Computed values

Sc4CNSe2 (P2/m) by DFT (r2SCAN) -> 11 component of the elastic stiffness tensor in Voigt notation 247 GPa, 12 component of the elastic stiffness tensor in Voigt notation 71.5 GPa, 13 component of the elastic stiffness tensor in Voigt notation 66.9 GPa, 22 component of the elastic stiffness tensor in Voigt notation 248 GPa, 23 component of the elastic stiffness tensor in Voigt notation 67.8 GPa, 33 component of the elastic stiffness tensor in Voigt notation 248 GPa
Sr3GeO (Pnma), at 300 K by r²SCAN+rVV10 -> median free path ℓ of the phonons that carry heat 6.5 nm, median group velocity of heat-carrying phonons 2.0 km/s, median heat-carrier lifetime 4.1 ps